Simulation summary

Q: What does Boltzmann equation in PBEsol give for Zn2GaTaN4 (space group #82) (temperature: 300, grain: 20)?
A: The directionally averaged lattice thermal conductivity κl at 300 K from the phonon BTE with PBEsol force constants is 42.88 W/m·K and the phonon thermal conductivity of a polycrystal with 20 nm grains at 300 K calculated with PBEsol is 7.30 W/m·K.